Formula; Symmetry; System; Theory; Remark; Result
Ba3 Na1 O6 Ta1; R-3c; sodium-site magnesium, in the growth that favours it most; r2SCAN with HSE06 band edges; further charges may be stable; "formation energy with Fermi level at valence band top (charge +1) -3.14 eV; formation energy with Fermi level at valence band top (charge 0) 1.43 eV"
ordered In0.5Ga0.5N; I-42d; nitrogen-site oxygen, in equilibrium with the phases into which the crystal would decompose; r2SCAN with HSE06 band edges; -; "formation energy with Fermi level at valence band top (charge +1) -1.33 eV; formation energy with Fermi level at valence band top (charge 0) 0.16 eV"
HfTiO4; I41/a; Hf vacancy, in the growth that favours it most; r2SCAN with HSE06 band edges; -; "formation energy with Fermi level at valence band top (charge -3) 11.38 eV; formation energy with Fermi level at valence band top (charge -4) 12.72 eV"
Ba3 Br1 In1 Se4; I4/mcm; indium-site magnesium, in the growth that favours it most; r2SCAN+rVV10 with HSE06 band edges; -; "formation energy with Fermi level at valence band top (charge +1) 0.16 eV; formation energy with Fermi level at valence band top (charge 0) 0.73 eV; formation energy with Fermi level at valence band top (charge -1) 1.40 eV"
Cu1 S3 Sb1; R-3; antimony antisite on the copper site, in the growth that favours it most; r2SCAN+rVV10 with HSE06 band edges; further charges may be stable; "formation energy with Fermi level at valence band top (charge +2) -0.54 eV; formation energy with Fermi level at valence band top (charge +1) 0.29 eV; formation energy with Fermi level at valence band top (charge 0) 1.15 eV"
magnesium orthovanadate; R-3m; oxygen self-interstitial, in the growth that favours it most; r2SCAN with HSE06 band edges; -; "formation energy with Fermi level at valence band top (charge +3) 1.09 eV; formation energy with Fermi level at valence band top (charge +2) 1.15 eV; formation energy with Fermi level at valence band top (charge +1) 1.74 eV; formation energy with Fermi level at valence band top (charge 0) 3.44 eV; formation energy with Fermi level at valence band top (charge -1) 7.03 eV; formation energy with Fermi level at valence band top (charge -2) 10.89 eV"
akimotoite (magnesium metasilicate); -; magnesium self-interstitial, in the growth that favours it most; r2SCAN with HSE06 band edges; further charges may be stable; formation energy with Fermi level at valence band top (charge +2) -5.33 eV
La1 O6 Pd1 Sb1; P312; lanthanum antisite on the palladium site, in equilibrium with the phases into which the crystal would decompose; r2SCAN with HSE06 band edges; further charges may be stable; "formation energy with Fermi level at valence band top (charge +1) 3.80 eV; formation energy with Fermi level at valence band top (charge 0) 3.42 eV; formation energy with Fermi level at valence band top (charge -1) 4.16 eV"
ordered ZnSnAs0.5P1.5; C2; hydrogen interstitial, in the growth that favours it most; r2SCAN with HSE06 band edges; -; "formation energy with Fermi level at valence band top (charge +1) 0.84 eV; formation energy with Fermi level at valence band top (charge -1) 2.98 eV"
monoclinic wolframite scandium orthoniobate; -; hydrogen interstitial, in the growth that favours it most; r2SCAN with HSE06 band edges; further charges may be stable; "formation energy with Fermi level at valence band top (charge +1) -2.46 eV; formation energy with Fermi level at valence band top (charge 0) 1.90 eV"
α-aluminum(III) oxide; R-3c; copper interstitial, in the growth that favours it most; r2SCAN with HSE06 band edges; -; "formation energy with Fermi level at valence band top (charge +1) 1.85 eV; formation energy with Fermi level at valence band top (charge -1) 16.32 eV; formation energy with Fermi level at valence band top (charge -2) 24.55 eV; formation energy with Fermi level at valence band top (charge -3) 33.49 eV"
3R-MoSeS; R3m; S vacancy, in the growth that favours it most; r2SCAN+rVV10 with HSE06 band edges; -; "formation energy with Fermi level at valence band top (charge +1) 2.25 eV; formation energy with Fermi level at valence band top (charge 0) 1.76 eV; formation energy with Fermi level at valence band top (charge -1) 2.63 eV; formation energy with Fermi level at valence band top (charge -2) 3.94 eV"
calcium magnesium nitride; P-3m1; nitrogen-site carbon, in the growth that favours it most; r2SCAN with HSE06 band edges; -; "formation energy with Fermi level at valence band top (charge +3) 1.64 eV; formation energy with Fermi level at valence band top (charge +2) 1.17 eV; formation energy with Fermi level at valence band top (charge +1) 1.35 eV; formation energy with Fermi level at valence band top (charge 0) 2.04 eV; formation energy with Fermi level at valence band top (charge -1) 3.49 eV"
strontium tin oxide; Imma; oxygen monovacancy, site 8g at 0.25 0.04 0.25, in the growth that favours it most; r2SCAN with HSE06 band edges; "further charges may be stable; The perfect crystal gains by a distortion that a defect or a carrier set off in another calculation, so it is probably unstable at 0 K, and these numbers are for the undistorted form"; "formation energy with Fermi level at valence band top (charge +2) -3.92 eV; formation energy with Fermi level at valence band top (charge +1) -1.23 eV; formation energy with Fermi level at valence band top (charge 0) 1.50 eV"
Ag1 As1 O6 Te1; P-31c; arsenic-site silicon, in equilibrium with the phases into which the crystal would decompose; r2SCAN with HSE06 band edges; further charges may be stable; "formation energy with Fermi level at valence band top (charge 0) 1.64 eV; formation energy with Fermi level at valence band top (charge -1) 2.30 eV"
Al2 As3 Ga1; Cc; aluminum-site magnesium, site 4a at 0.5 0.08 0.5, in the growth that favours it most; r2SCAN with HSE06 band edges; -; "formation energy with Fermi level at valence band top (charge 0) 1.31 eV; formation energy with Fermi level at valence band top (charge -1) 1.36 eV"
N3 V1 Zn2; Cmc2_1; zinc-site aluminum, in equilibrium with the phases into which the crystal would decompose; r2SCAN with HSE06 band edges; further charges may be stable; "formation energy with Fermi level at valence band top (charge +1) -1.49 eV; formation energy with Fermi level at valence band top (charge 0) 0.81 eV"
AgCu3O2; R-3m; interstitial H, in the growth that favours it most; r2SCAN with HSE06 band edges; -; "formation energy with Fermi level at valence band top (charge +1) 0.35 eV; formation energy with Fermi level at valence band top (charge 0) 1.74 eV; formation energy with Fermi level at valence band top (charge -1) 3.35 eV"
perovskite lanthanum lutetium oxide; -; oxygen-site fluorine, site 4c at 0.45 0.25 0.62, in the growth that favours it most; r2SCAN with HSE06 band edges; further charges may be stable; "formation energy with Fermi level at valence band top (charge +1) -3.75 eV; formation energy with Fermi level at valence band top (charge 0) 1.84 eV; formation energy with Fermi level at valence band top (charge -1) 6.86 eV"
silver aluminium oxide; P6_3/mmc; silver monovacancy, in equilibrium with the phases into which the crystal would decompose; r2SCAN with HSE06 band edges; -; "formation energy with Fermi level at valence band top (charge 0) 2.14 eV; formation energy with Fermi level at valence band top (charge -1) 2.28 eV"
Ag1 In2 Sb1 Te2; Cmc2_1; silver-site strontium, in the growth that favours it most; r2SCAN+rVV10 with HSE06 band edges; -; "formation energy with Fermi level at valence band top (charge +1) 1.37 eV; formation energy with Fermi level at valence band top (charge 0) 1.84 eV; formation energy with Fermi level at valence band top (charge -1) 2.66 eV"
beta-platinic oxide; Pnnm; oxygen-site nitrogen, in equilibrium with the phases into which the crystal would decompose; r2SCAN with HSE06 band edges; -; "formation energy with Fermi level at valence band top (charge +1) 1.65 eV; formation energy with Fermi level at valence band top (charge 0) 2.42 eV; formation energy with Fermi level at valence band top (charge -1) 4.36 eV"
β-RbSmMo2O8; -; samarium-site zirconium, in the growth that favours it most; r2SCAN with HSE06 band edges; further charges may be stable; "formation energy with Fermi level at valence band top (charge +1) -2.94 eV; formation energy with Fermi level at valence band top (charge 0) 1.33 eV"
Ga1 In1 S3; Cmc2_1; sulfur monovacancy, site 4a at 0 0.06 0.71, in the growth that favours it most; r2SCAN+rVV10 with HSE06 band edges; further charges may be stable; "formation energy with Fermi level at valence band top (charge +2) -1.21 eV; formation energy with Fermi level at valence band top (charge +1) 0.69 eV; formation energy with Fermi level at valence band top (charge 0) 1.93 eV; formation energy with Fermi level at valence band top (charge -1) 4.40 eV; formation energy with Fermi level at valence band top (charge -2) 6.94 eV"
ordered Sr2.5Ca0.5AlO4F; Fmm2; aluminum-site magnesium, in the growth that favours it most; r2SCAN with HSE06 band edges; further charges may be stable; "formation energy with Fermi level at valence band top (charge 0) 1.77 eV; formation energy with Fermi level at valence band top (charge -1) 3.19 eV"
beta-Ca3Al2N4; -; calcium-site lithium, site 4e at 0 0.1 0.25, in the growth that favours it most; r2SCAN with HSE06 band edges; -; "formation energy with Fermi level at valence band top (charge +2) 1.67 eV; formation energy with Fermi level at valence band top (charge 0) 1.79 eV; formation energy with Fermi level at valence band top (charge -1) 2.31 eV"
MgCdTe2; P3m1; Te vacancy, site 1a at 0 0 0.63, in the growth that favours it most; r2SCAN+rVV10 with HSE06 band edges; further charges may be stable; "formation energy with Fermi level at valence band top (charge +2) -0.15 eV; formation energy with Fermi level at valence band top (charge 0) 1.79 eV; formation energy with Fermi level at valence band top (charge -1) 3.84 eV; formation energy with Fermi level at valence band top (charge -2) 5.80 eV; formation energy with Fermi level at valence band top (charge -3) 8.96 eV"
Mo1 O7 Te1 Zn2; P2_1; tellurium-site thulium, in the growth that favours it most; r2SCAN with HSE06 band edges; -; "formation energy with Fermi level at valence band top (charge 0) 3.19 eV; formation energy with Fermi level at valence band top (charge -1) 5.37 eV"
Ag1 F6 Mg1 Y1; P4_2nm; yttrium-site zirconium, in the growth that favours it most; r2SCAN with HSE06 band edges; -; "formation energy with Fermi level at valence band top (charge +1) -0.97 eV; formation energy with Fermi level at valence band top (charge 0) 2.95 eV; formation energy with Fermi level at valence band top (charge -1) 7.35 eV"
K1 P3 Si2; C2/c; potassium monovacancy, site 8f at 0.08 0.19 0.07, in the growth that favours it most; r2SCAN with HSE06 band edges; further charges may be stable; "formation energy with Fermi level at valence band top (charge 0) 1.10 eV; formation energy with Fermi level at valence band top (charge -1) 1.45 eV"
Mg1 O10 P2 Ti2; P2_1/c; magnesium-site aluminum, in the growth that favours it most; r2SCAN with HSE06 band edges; further charges may be stable; "formation energy with Fermi level at valence band top (charge +1) -3.47 eV; formation energy with Fermi level at valence band top (charge 0) 0.39 eV"
h-yttrium indate; -; indium antisite on the yttrium site, site 4b at 1/3 2/3 0.04, in the growth that favours it most; r2SCAN with HSE06 band edges; -; "formation energy with Fermi level at valence band top (charge +2) 0.02 eV; formation energy with Fermi level at valence band top (charge +1) 0.05 eV; formation energy with Fermi level at valence band top (charge 0) 0.66 eV"